r²SCAN run on Sr2Zn2O2SeS (P3m1) (remark: signs depend on the cell's orientation) finished: Pockels coefficient (r33) = -2.86 pm/V, Pockels coefficient (r51) = -0.41 pm/V, Pockels coefficient (r13) = -0.37 pm/V, Pockels coefficient (r22) = 0.08 pm/V
r²SCAN run on HgZnS₂ (No. 31) (remark: signs depend on the cell's orientation) finished: Pockels coefficient (r33) = 7.63 pm/V, Pockels coefficient (r51) = -4.25 pm/V, Pockels coefficient (r13) = -4.15 pm/V, Pockels coefficient (r23) = -2.17 pm/V, Pockels coefficient (r42) = -1.74 pm/V